2H-CuAlO2 in P63/mmc by DFT (PBEsol) → cell volume 79.36 Å³, number of atoms in the cell 8
Ti3W3Al2C4 in P3m1 by MACE-MPA-0 (machine-learned potential) → cell volume (12 atoms) 146.9 Å³
Nb2Mn in I4/mcm by DFT (r2SCAN) → cell volume 196.3 Å³, number of formula units Z 4
BaPa2O6 in Immm by DFT (r2SCAN) → cell volume 257.9 Å³, number of formula units Z 2
PdPt2TeS5 in Cm by r2SCAN+D3(BJ) → cell volume (Z = 2) 355.0 Å³
BaMn2ThO6 in P4/mmm by DFT (r2SCAN) → cell volume 121.9 Å³, number of formula units Z 1
SrAl2TeSe3 in Aem2 by DFT (PBEsol) → cell volume 769.7 Å³, number of atoms in the cell 28
PbTi2SiO6 in P4/mmm by DFT (r2SCAN) → cell volume 117.8 Å³, number of atoms in the cell 10
CaTl2Si2 in P4mm by DFT (PBEsol) → cell volume 142.7 Å³, number of atoms in the cell 5
W4P4Se5S6 in P3 by r2SCAN+rVV10 → cell volume (Z = 1) 447.6 Å³
HgZn3STe3 in P3m1 by Stillinger-Weber (force field) → cell volume 216.8 Å³, number of formula units Z 1, volume per atom 27.10 Å³
CsCdCoH6 in P312 by PET-OMat-S (machine-learned potential) → cell volume 125.8 Å³, number of formula units Z 1
LiSn2Cl5 in P1 by DFT (PBEsol) → cell volume 210.8 Å³, number of formula units Z 1
Hg4ZnTe5 in I-4m2 by PBE+D3 → cell volume 693.6 Å³, number of atoms in the cell 20
antiperovskite Cu4N by TM → cell volume 55.07 Å³, number of atoms in the cell 5, volume per atom 11.01 Å³
Ag3InS2 in Ibam by DFT (PBEsol) → cell volume 583.0 Å³, number of formula units Z 4
Sc2In2AlN5 in Cm by DFT (PBEsol) → cell volume 223.6 Å³, number of formula units Z 2, volume per atom 11.18 Å³
NiCu5 in P-3m1 by DFT (PBEsol) → cell volume (Z = 1) 66.69 Å³
ThSnB in P63/mmc by DFT (PBE) → cell volume 124.4 Å³, number of atoms in the cell 6
Pb2SO5 in C2/m by DFT (r2SCAN) → cell volume (32 atoms) 493.5 Å³
Mg2Zn3S3Te2 in R3m by DFT (r2SCAN) → cell volume (hexagonal axes) 732.6 Å³, number of formula units Z 3
HfWO4 in I41md by r2SCAN+rVV10 → cell volume 282.7 Å³, number of formula units Z 4
YScAl4 in F-43m by DFT (r2SCAN) → cell volume 458.9 Å³, number of atoms in the cell 24
Pt3Zn in I4/mmm by DFT-LDA → cell volume 114.2 Å³, number of formula units Z 2